## Ru₂VSc (P4/mmm, tetragonal)
r2SCAN results
mean atomic volume: 15 Å^3/atom

## ordered Ga₀.₂In₀.₈As₀.₆P₀.₄ (R3m, rhombohedral), at 1 GPa
PBEsol results
mean atomic volume: 26 Å^3/atom

## MgCdZn2S4 (I-42m)
HSE06 results
mean atomic volume: 22 Å^3/atom

## ScAg₂O₄ (C2/c, monoclinic)
r2SCAN results
mean atomic volume: 12 Å^3/atom

## silicon ditelluride (SiTe₂) (I4̄2d, tetragonal), -0.8% axial strain in the [001] direction
PBEsol results
mean atomic volume: 32 Å^3/atom

## GaTiHf₂ (P4/mmm, tetragonal)
r2SCAN results
mean atomic volume: 19 Å^3/atom

## zinc-blende Si₀.₅Ge₀.₅, -0.5% axial strain in the [110] direction
Tersoff (force field) results
mean atomic volume: 21 Å^3/atom

## GeSi₅ (Imm2, orthorhombic)
PBEsol results
mean atomic volume: 20 Å^3/atom